r2SCAN+SOC run on Mg4AuAg2 (R-3m) finished: unit cell volume (hexagonal axes) = 409.8 Å³, number of formula units Z = 3, volume per atom = 19.51 Å³
PBE run on BaSrHfTiO6 (F-43m) finished: conventional cell volume = 540.3 Å³, number of atoms in the cell = 40, volume per atom = 13.51 Å³
LAK run on orthorhombic Ag2CrO4 finished: unit-cell volume = 404.0 Å³, number of atoms in the cell = 28, volume per atom = 14.43 Å³
PBEsol run on CuPt-type InAlP2 finished: unit cell volume (hexagonal axes) = 273.7 Å³, number of formula units Z = 3
r2SCAN run on CsK2YNb2O8 (P3m1) finished: cell volume V (Z = 1) = 263.2 Å³
r2SCAN+rVV10 run on AcBiPo (I4/mmm) finished: volume of the unit cell (12 atoms) = 436.1 Å³
PET-MAD-S 1.6+D3(BJ) (machine-learned potential) run on BiTaF8 (Cmmm) finished: unit-cell volume (Z = 2) = 264.0 Å³
r2SCAN run on NiSbP (P2_13) finished: unit cell volume (12 atoms) = 201.0 Å³
BLYP run on SrAu2Zn2 (Fmmm) finished: cell volume V = 463.5 Å³, number of atoms in the cell = 20
PET-MAD-S 1.6+D3(BJ) (machine-learned potential) run on C12H16Cl4N2O6Pt (P-1) finished: unit-cell volume = 450.6 Å³, number of formula units Z = 1
rev-vdW-DF2 run on ilmenite-type ZnSnO3 (R-3) finished: volume of the conventional unit cell (hexagonal axes) = 350.2 Å³, number of atoms in the cell = 30, volume per atom = 11.67 Å³
r2SCAN run on ScPd2Al3 (P6/mmm) finished: unit cell volume (18 atoms) = 301.7 Å³
GFN1-xTB (tight binding) run on Mo2S3Se (P3m1) (remark: doubtful: it relaxed to a cell whose proportions differ from the given one's by over 8%) finished: conventional cell volume = 110.7 Å³, number of formula units Z = 1
r2SCAN run on YPd2Be2 (I4/mmm) finished: cell volume V = 150.8 Å³, number of formula units Z = 2
r2SCAN run on Mg2Pd4Ag3 (C2/m) finished: unit cell volume = 288.4 Å³, number of formula units Z = 2
HSEsol run on Ni2GaS4 (Fd-3m) finished: unit-cell volume = 888.1 Å³, number of atoms in the cell = 56